{"compound": "monoclinic Cd1 I4 V1", "space_group": "C2/m", "method": "r2SCAN+U+rVV10", "m*_DOS,h [m_e]": 2.8, "Nv at 300 K [per cm³]": 1.2e+20, "valence-band separation Ev1 − Ev2 within the VBM spin channel [eV]": 0.02}